| compound | method | theoretical absorber energy bandgap (E_g) in the photodiode [eV] |
|---|---|---|
| orthorhombic perovskite lanthanum scandium oxide | HSE06, with r2SCAN's spin-orbit correction | 5.86 |